First-principles data

Compound & Space group & Method & Average distance from Hf to its 8 nearest neighbors [Å] \\
\hline
monoclinic HfO$_{4}$Sn & C2/c & DFT-r2SCAN & 2.223 \\